Calculated properties

Hf3Sb4Y4Zr (space group C2/m, no. 12) by r²SCAN => cell volume V 602.7 Å³, number of atoms in the cell 24, volume per atom 25.11 Å³
GeNNa (space group P63mc, no. 186) by r2SCAN+rVV10 => cell volume V 83.76 Å³, number of atoms in the cell 6, volume per atom 13.96 Å³
Ca2CoPt3 (space group R-3m, no. 166) by MACE-MPA-0 (machine-learned potential) (remark: not the ground state) => cell volume V (hexagonal axes) 328.3 Å³, number of formula units Z 3, volume per atom 18.24 Å³
B1 strontium sulfide by r²SCAN => cell volume V 220.6 Å³, number of formula units Z 4
AlCrO7V (space group P1, no. 1) by r2SCAN+U => cell volume V (Z = 1) 177.9 Å³
BeCd4STe4 (space group R3m, no. 160) by r2SCAN+SOC => cell volume V (hexagonal axes, Z = 3) 918.2 Å³
Sc7SbS5 (space group Cmcm) by r²SCAN => cell volume V (Z = 4) 991.6 Å³
Ba2NaO6Ru (space group Fm-3m, no. 225) by r²SCAN => cell volume V (40 atoms) 561.1 Å³
GaMgPd2 (space group P4/mmm, no. 123) by SevenNet-0 (machine-learned potential) => cell volume V 62.34 Å³, number of atoms in the cell 4
MgO6WZn2 (space group P21/c, no. 14) by r²SCAN => cell volume V 206.6 Å³, number of formula units Z 2
lead metastannate (PbSnO3) (space group Amm2, no. 38) by MACE-MPA-0 (machine-learned potential) => cell volume V 143.4 Å³, number of formula units Z 2
CuS2Sc4 (space group R-3m, no. 166) by r²SCAN => cell volume V (hexagonal axes) 404.9 Å³, number of atoms in the cell 21, volume per atom 19.28 Å³